Ba5I6Se2 [C2/m] / r2SCAN+rVV10 / unit cell volume: 1193 Å³ / number of atoms in the cell: 26
HfN3VZr [P3m1] / r²SCAN (remark: not the ground state; doubtful) / cell volume V: 64.86 Å³ / number of formula units Z: 1
HfNbO4 [Pc] / GGA-PBE / unit cell volume (Z = 2): 136.1 Å³
Ca3Pd [Pnma] / r²SCAN / unit-cell volume (16 atoms): 503.7 Å³ / volume per atom: 31.48 Å³
Ba8S16SiTi3 [Pm] / r²SCAN / conventional cell volume (Z = 1): 791.0 Å³
Ta5W2C7 [R-3m] / GGA-PBE / conventional cell volume (hexagonal axes): 462.1 Å³ / number of atoms in the cell: 42 / volume per atom: 11.00 Å³
HfN4NbZr2 [P4/mmm] / r²SCAN / cell volume: 93.02 Å³ / number of formula units Z: 1
BiLi2S3 [P-1] / r²SCAN / cell volume V: 261.4 Å³ / number of atoms in the cell: 12
AlNb2Ru6Ti3 [C2/m] / HSE / volume of the conventional unit cell: 348.3 Å³ / number of atoms in the cell: 24
ZrWSe8 [P422] / GGA-PBE / conventional cell volume: 235.7 Å³ / number of atoms in the cell: 10 / volume per atom: 23.57 Å³
BeGaB [F-43m] / SevenNet-l3i5 (machine-learned potential) / volume of the unit cell (Z = 4): 123.1 Å³ / volume per atom: 10.26 Å³
Ba2YO3Br [P4/nmm] / r²SCAN / conventional cell volume: 298.6 Å³ / number of atoms in the cell: 14 / volume per atom: 21.33 Å³
As2Ba4S [Fd-3m] / r2SCAN+rVV10 / cell volume V: 2442 Å³ / number of atoms in the cell: 56
AgCuS4SnZn [P21] / r2SCAN+SOC / cell volume V (Z = 2): 343.0 Å³
Lu5Se4O [I4/mmm] / GGA-PBEsol / conventional cell volume: 400.0 Å³ / number of formula units Z: 2 / volume per atom: 20.00 Å³
Al4IrPt3Sr2 [P-4m2] / r²SCAN / unit cell volume: 193.9 Å³ / number of formula units Z: 1
Li6STe2 [I4/mmm] / r²SCAN / cell volume: 365.9 Å³ / number of atoms in the cell: 18
F6KLiPd [P312] / r²SCAN / cell volume V: 135.6 Å³ / number of formula units Z: 1
Ag2Ba3S4 [C2/c] / r²SCAN / cell volume V: 1012 Å³ / number of formula units Z: 4 / volume per atom: 28.11 Å³
NiSn4 [P4/nbm] / r²SCAN (remark: doubtful: it relaxed to a cell whose proportions differ from the given one's by over 8%) / cell volume: 236.2 Å³ / number of formula units Z: 2
PtPb [P63/mmc] / vdW-DF3-opt2 / cell volume V: 90.24 Å³ / number of atoms in the cell: 4 / volume per atom: 22.56 Å³
rubidium hydrogen sulphate [P1] / HSE / cell volume V (7 atoms): 110.7 Å³
Pb2CdSe2Te [Immm] / MACE-MPA-0 (machine-learned potential) / unit cell volume: 355.7 Å³ / number of atoms in the cell: 12
antimonic oxide [C2/c] / revPBE / unit cell volume (Z = 4): 346.9 Å³